FeSi-type OsSi in P213 was studied in r2SCAN+rVV10, where its unit cell volume equals 106.9 Å³, its number of formula units Z equals 4 and its volume per atom equals 13.36 Å³.
Within r2SCAN, Sr2Lu2O5 in Pbam, no. 55 is found to have a unit cell volume of 536.8 Å³ and a number of atoms in the cell of 36.